Fr2ZrW3O12 in No. 5, V_W defect, 2b (0, 0.48, 0.5) by HSE06 (remark: further charges may be stable) -> transition level above valence band (+2/+1) 0.56 eV, transition level below conduction band (+2/+1) 3.83 eV, transition level above valence band (+1/0) 1.95 eV, transition level below conduction band (+1/0) 2.43 eV, transition level above valence band (0/-1) 2.20 eV, transition level below conduction band (0/-1) 2.19 eV
Cu2HgSnSeS3 in No. 8, F_Se defect by r²SCAN with HSE06 band edges -> transition level above valence band (+1/0) 0.61 eV, transition level below conduction band (+1/0) 0.01 eV
orthorhombic LaTaO4, Ta_La defect by r²SCAN with HSE06 band edges (remark: The perfect crystal gains by a distortion that a defect or a carrier set off in another calculation, so it is probably unstable at 0 K, and these numbers are for the undistorted form) -> transition level above valence band (+2/+1) 4.34 eV, transition level below conduction band (+2/+1) 0.57 eV
HfO2 in No. 29, Mg_Hf-La_Hf complex by HSE06 -> transition level above valence band (0/-1) 0.95 eV, transition level below conduction band (0/-1) 5.13 eV, transition level above valence band (-1/-3) 1.75 eV, transition level below conduction band (-1/-3) 4.34 eV